Simulation summary

Formula; Symmetry; Functional; Remark; Result
Eu/ZnS(110) metal-semiconductor junction; -; r2SCAN with HSE06 band edges; "this method failed a lab check: a barrier's change between two contacts on one III–V crystal; this method failed a lab check: a barrier's change between two nitrides or other such compounds on Si or Ge"; "barrier height ΦBn 0.871 eV; barrier height ΦBp 2.49 eV"
Sc10Ge3Bi3; P-62m; r2SCAN meta-GGA; -; total DOS at the Fermi energy calculated with SOC 0.76 per eV per atom